Calculated properties

formula & space group & method & net magnetic moment [μB/formula unit] \\
\hline
cubic LaPd6Bi & Fm-3m & r²SCAN & 0.00 \\